Computed values

| crystal | space group | experimental value | method | phonon frequency ω of the mode with the highest Raman intensity [1/cm] | integrated intensity of the strongest Raman line as a percentage of the total | Raman efficiency (strongest line) [×10⁻⁹ per cm per sr] | spectrally integrated Raman efficiency (all bands) [×10⁻⁹ per cm per sr] | average electronic dielectric constant |
|---|---|---|---|---|---|---|---|---|
| half-Heusler ZrPtSn | - | - | r2SCAN meta-GGA | 191 | 97 | 6600 | 6800 | 15.59 |
| LaCuMgSe3 | P21/m | - | r2SCAN meta-GGA | 101 | 15 | 340 | 2300 | 7.51 |
| wurtzite InP | P63mc | InP (F-43m): electronic permittivity 9.6 (300 K) | r2SCAN+rVV10 and r2SCAN | 302 | 62 | 300 | 480 | 9.27 |
| In<sub>2</sub>AlF<sub>9</sub> | P321 | - | r2SCAN meta-GGA | 65 | 60 | 13 | 22 | 1.97 |
| YInS<sub>2</sub> | R3m | - | r2SCAN+rVV10 and r2SCAN | 69 | 42 | 1300 | 3100 | 7.98 |
| Al<sub>2</sub>GeTe<sub>4</sub> | I-4 | - | r2SCAN+rVV10 and r2SCAN | 119 | 37 | 5600 | 15000 | 9.28 |
| zinc-blende CdTe | F-43m | electronic permittivity 7.1 (zincblende, 300 K) | r2SCAN+rVV10 and r2SCAN | 140 | 100 | 200 | 200 | 7.49 |
| Na<sub>6</sub>PbO<sub>5</sub> | I4mm | - | r2SCAN meta-GGA | 554 | 42 | 200 | 480 | 3.31 |